First-principles data

[r²SCAN with spin–orbit coupling] monoclinic Ca2 O6 Sb1 Sc1 (P21/c), negative charge carriers (e⁻): (PF/τ)_max (300 K) = 9.2 ×10¹⁰ W/(m K² s), (PF/τ)_max (600 K) = 28 ×10¹⁰ W/(m K² s), (PF/τ)_max (900 K) = 47 ×10¹⁰ W/(m K² s)
[HSE06 with spin–orbit coupling] rhombohedral strontium titanium trioxide (SrTiO3) (R-3c), hole transport: (PF/τ)_max (300 K) = 38 ×10¹⁰ W/(m K² s), (PF/τ)_max (600 K) = 72 ×10¹⁰ W/(m K² s), (PF/τ)_max (900 K) = 94 ×10¹⁰ W/(m K² s)
[HSE06 with spin–orbit coupling] monoclinic ordered Sr0.5Ca0.5O2 (C2), negative charge carriers (e⁻): (PF/τ)_max (300 K) = 14 ×10¹⁰ W/(m K² s), (PF/τ)_max (600 K) = 32 ×10¹⁰ W/(m K² s), (PF/τ)_max (900 K) = 49 ×10¹⁰ W/(m K² s)
[r²SCAN with spin–orbit coupling] BiGa2OF7 (Imm2), holes: (PF/τ)_max (300 K) = 32 ×10¹⁰ W/(m K² s), (PF/τ)_max (600 K) = 43 ×10¹⁰ W/(m K² s), (PF/τ)_max (900 K) = 44 ×10¹⁰ W/(m K² s)
[HSE06 with spin–orbit coupling] triclinic B2 O5 Pb2 (P1), hole transport: (PF/τ)_max (300 K) = 5.6 ×10¹⁰ W/(m K² s), (PF/τ)_max (600 K) = 5.1 ×10¹⁰ W/(m K² s), (PF/τ)_max (900 K) = 4.8 ×10¹⁰ W/(m K² s)
[HSE06 with spin–orbit coupling] Aurivillius-phase SrBi2Ta2O9 (Cmc21), electrons: (PF/τ)_max (300 K) = 6.1 ×10¹⁰ W/(m K² s), (PF/τ)_max (600 K) = 17 ×10¹⁰ W/(m K² s), (PF/τ)_max (900 K) = 30 ×10¹⁰ W/(m K² s)
[r²SCAN with spin–orbit coupling] tetragonal Ag1 Cu2 S4 Sb1 (I-42m), negative charge carriers (e⁻) (remark: The undoped crystal's own electrons and holes change the coefficient by 10 μV/K or more up to 10¹⁸ per cm³ at 300 K, up to 10¹⁹ at 600 K and up to 10²⁰ at 900 K, and the second set's often at heavier doping and lower temperature too. Those values hang on the gap, and on giving electrons and holes the same relaxation time. r2SCAN usually makes a gap too narrow. HSE06 gives these bands a gap of 0.72 eV): maximum power factor per unit relaxation time (PF/τ) for Seebeck magnitudes ≥ 100 μV/K at 600 K = 14 ×10¹⁰ W/(m K² s)
[r²SCAN with spin–orbit coupling] triclinic B6 O16 Si2 Sr3 (P-1), hole transport (remark: The holes are so heavy that they may hop rather than move in bands, which the calculation assumes): (PF/τ)_max (300 K) = 8.3 ×10¹⁰ W/(m K² s), (PF/τ)_max (600 K) = 9.0 ×10¹⁰ W/(m K² s), (PF/τ)_max (900 K) = 8.0 ×10¹⁰ W/(m K² s)